First-principles data

When a neutral vacant Cu site in Al₈Cu₄Zr in #71 (vs. pure elements, 26 atoms/cell) is calculated with PBEsol, the formation energy is 0.80 eV. When a neutral vacant Ga site (5-fold site) in AgGa₃Ge₄Sr₂ in #115 (vs. pure elements, 30 atoms/cell) is calculated with PBEsol (remark: doubtful), the formation energy is 0.51 eV. When neutral antisite Mn on the Cl sublattice in MnN₄H₈Cl₂ (bis(hydrazine)manganese(II) chloride) in #12 (vs. pure elements, 30 atoms/cell) is calculated with PET-OMat-S (machine-learned potential), the formation energy is 6.83 eV. When neutral antisite P on the Al sublattice (site 4 of 5) in Al₅InP₃Sb₃ in #156 (vs. pure elements, 48 atoms/cell) is calculated with HSE06 (remark: doubtful: it includes the strain energy of another functional's geometry), the formation energy is 2.46 eV. We ran r2SCAN-L on a neutral vacant Cd site in Al₂CdS₃Se in #1 (vs. pure elements, 35 atoms/cell) (remark: doubtful: it includes the strain energy of another functional's geometry) and found that its formation energy is 4.05 eV. When neutral H at an interstitial site in ordered Ge₀.₆Si₀.₄ in #141 (30-atom simulation cell, Si-rich chemical potentials) is calculated with HSE06 (remark: doubtful: it includes the strain energy of another functional's geometry), the formation energy is 1.81 eV. When neutral antisite S on the Te sublattice (next to 1 Hg and 3 Zn) in ordered Hg₀.₂Zn₀.₈S₀.₄Te₀.₆ in #8 (vs. pure elements, 30 atoms/cell) is calculated with AM05 (remark: doubtful: it includes the strain energy of another functional's geometry), the formation energy is -0.58 eV.